SOGGA predicts that Ta3Ir4Ag (P4/mmm) has a volume of the conventional unit cell of 124.2 Å³, a number of atoms in the cell of 8 and a volume per atom of 15.53 Å³.
HISS predicts that InTi4C2O (P-6m2) has a unit cell volume (Z = 1) of 96.97 Å³.
r2SCAN meta-GGA gives ordered BaSn0.75Ge0.25O3 (P1) a cell volume V of 363.9 Å³, a number of atoms in the cell of 20 and a volume per atom of 18.20 Å³.
DFT (PBEsol) gives MnPtNi6 (P4/mmm) a volume of the unit cell (Z = 1) of 89.90 Å³ and a volume per atom of 11.24 Å³.
r2SCAN meta-GGA predicts that LaRhAl intermetallic (P-62m) has a unit cell volume of 188.6 Å³ and a number of atoms in the cell of 9.
DFT (PBE) predicts that C15 Zn2Zr has a cell volume (Z = 8) of 405.2 Å³.
r2SCAN meta-GGA predicts that SnCdAg2Se2S2 (Pm) has a conventional cell volume of 211.1 Å³ and a number of formula units Z of 1.
r2SCAN meta-GGA predicts that WNi2Ir2 intermetallic (C2/m) has a volume of the conventional unit cell of 130.8 Å³ and a number of atoms in the cell of 10.
MACE-MPA-0 (machine-learned potential) predicts that BiS3 (bismuth sulfide) (R3m) has a volume of the conventional unit cell (hexagonal axes) of 310.9 Å³ and a number of formula units Z of 3.
DFT (PBEsol) gives In2ClBr (Amm2) a volume of the conventional unit cell of 231.9 Å³ and a number of formula units Z of 2.
rVV10 gives nevskite (BiSe) a unit cell volume of 372.7 Å³ and a number of atoms in the cell of 12.
r²SCAN+SOC predicts that Cu3PtGa4 intermetallic (P4/mmm) has a cell volume V (8 atoms) of 110.8 Å³ and a volume per atom of 13.85 Å³.
DFT (PBEsol) predicts that Co9ZnGa2 intermetallic (P4/mmm) has a unit cell volume of 133.9 Å³, a number of formula units Z of 1 and a volume per atom of 11.16 Å³.
PET-OMAD-S (machine-learned potential) gives Ca4Cu8SiGeAs6 (I-42m) a volume of the unit cell of 676.2 Å³ and a number of formula units Z of 2.
r2SCAN meta-GGA gives NiGa2P3 (nickel gallium phosphide) (Cm) a cell volume V (Z = 4) of 447.0 Å³.
r2SCAN meta-GGA predicts that CuGeSiO5 (Imm2) has a unit cell volume of 551.4 Å³, a number of atoms in the cell of 32 and a volume per atom of 17.23 Å³.